ordered Ba0.5Sr0.5Al2O4 (space group #162) by MACE-MPA-0 (machine-learned potential) => unit cell volume 196.8 Å³, number of atoms in the cell 14
Sn5GePb4 (space group #8) by PBEsol => unit cell volume 721.5 Å³, number of formula units Z 2
MnPd7 (space group #225) by r2SCAN => unit cell volume 477.4 Å³, number of formula units Z 4, volume per atom 14.92 Å³
GeTaS3 (space group #11) by r2SCAN+rVV10 => unit cell volume 204.1 Å³, number of formula units Z 2, volume per atom 20.41 Å³
BiScCl6 (space group #163) by r2SCAN => unit cell volume 489.3 Å³, number of formula units Z 2
Ag (silver) by AM05 => unit cell volume 66.56 Å³, number of atoms in the cell 4
Sr2RuZnO6 (space group #12) by PBEsol => unit cell volume 242.5 Å³, number of formula units Z 2, volume per atom 12.12 Å³
LuZr3 (space group Pmm2) by MACE-MPA-0 (machine-learned potential) => unit cell volume (4 atoms) 97.50 Å³, volume per atom 24.38 Å³
Cu3AsSe4 (space group I-42m) by PET-OMat-S (machine-learned potential) => unit cell volume 353.4 Å³, number of atoms in the cell 16
Lu5MgAl5SiO18 (space group #8) by r2SCAN => unit cell volume 654.6 Å³, number of formula units Z 2, volume per atom 10.91 Å³
HgSb3 (space group #221) by MACE-MPA-0 (machine-learned potential) => unit cell volume (Z = 1) 107.6 Å³, volume per atom 26.89 Å³
CrRu2 (space group #62) by PBEsol => unit cell volume (12 atoms) 153.9 Å³, volume per atom 12.82 Å³
Cs (cesium) (space group #225) by LDA => unit cell volume 385.5 Å³, number of atoms in the cell 4, volume per atom 96.37 Å³
tetragonal perovskite lead titanate by PBE => unit cell volume 70.27 Å³, number of atoms in the cell 5
C10H13ClN4O5S2 (space group P-1) by r2SCAN+rVV10 => unit cell volume (Z = 2) 697.9 Å³
KLiTa2O6 (space group #146) by PBE => unit cell volume (hexagonal axes) 379.7 Å³, number of formula units Z 3
SrCaMg2Hg4Al4 (space group C2/m) by r2SCAN => unit cell volume 542.4 Å³, number of formula units Z 2
monazite-type yttrium phosphate by r2SCAN => unit cell volume 272.4 Å³, number of formula units Z 4
Ge8VAs7Te20 (space group #8) by r2SCAN+rVV10 => unit cell volume 1963 Å³, number of atoms in the cell 72
ordered Sr0.5Ca0.5YAu2Zn2 (space group #12) by HSEsol => unit cell volume 526.2 Å³, number of atoms in the cell 24
In2Al2N3As (space group #160) by MS0 => unit cell volume (hexagonal axes, 24 atoms) 379.4 Å³
Hf2PdCu3 (space group #99) by r2SCAN+D3(BJ)+SOC => unit cell volume 90.70 Å³, number of atoms in the cell 6, volume per atom 15.12 Å³
ordered Cs0.5K0.5Li2As0.5P0.5 (space group #25) by r2SCAN+rVV10 => unit cell volume (8 atoms) 193.0 Å³
CoFe (space group Pnma) by MACE-MPA-0 (machine-learned potential) => unit cell volume (8 atoms) 92.74 Å³, volume per atom 11.59 Å³